## Ge2As2Te5 (0001)/BaCu2Se2 (100) interface, coincidence cell 2
r²SCAN+rVV10 with HSE06 band edges results
valence offset (film less substrate): 0.232 eV
conduction offset (film less substrate): -1.01 eV

## Ca4Sn3As5 (Cm)
r²SCAN+SOC results
density of states within about 0.4 eV of the Fermi level: 0.345 states/eV per atom

## KGaSnS4 (I-4), under biaxial strain of +1.5% in the (001) plane
PET-MAD-S 1.6 (machine-learned potential) results
volume: 29 Å³ per atom

## YCu9Ag2 (R-3m)
r2SCAN results
states at the Fermi level per eV per atom of its element (Y 4d): 0.88
states at the Fermi level per eV per atom of its element (Cu 3d): 0.13
states at the Fermi level per eV per atom of its element (Ag 4d): 0.038